Calculated properties

Fe5CoNi2 in I4/mmm by PBEsol+DMFT -> Sommerfeld constant 163.20 mJ/(mol K²)
BaFe3(PO4)3 in Imma by r2SCAN+U -> heat capacity at constant volume (50 K) 46 J/(mol K), heat capacity at constant volume (100 K) 133 J/(mol K), heat capacity at constant volume (200 K) 253 J/(mol K), heat capacity at constant volume (298 K) 321 J/(mol K), heat capacity at constant volume (600 K) 416 J/(mol K), heat capacity at constant volume (1000 K) 450 J/(mol K)